{"compound": "BT4", "space_group": "Pmmn", "method": "G0W0 from r2SCAN", "electrons' onset of fast impact ionisation by G0W0 [eV]": 8.88, "calculated band gap by G0W0, as the ionisation rates use it [eV]": 4.67, "holes' onset of fast impact ionisation by G0W0 [eV]": 10.6, "lifetime of electrons 15 eV above the conduction bottom by G0W0 [fs]": 0.80, "experiment": "band gap = 3.7 eV"}
{"compound": "Cd2Sn2SbP3", "space_group": "C2", "method": "G0W0 from r2SCAN", "electrons' onset of fast impact ionisation by G0W0 [eV]": 4.79, "calculated band gap by G0W0, as the ionisation rates use it [eV]": 0.75, "holes' onset of fast impact ionisation by G0W0 [eV]": 3.6, "lifetime of electrons 15 eV above the conduction bottom by G0W0 [fs]": 0.49}